TlFeAs₂O₈ [I4̄m2, no. 119] by r2SCAN+U -> magnetic moment per atom 0.00 Bohr magnetons per atom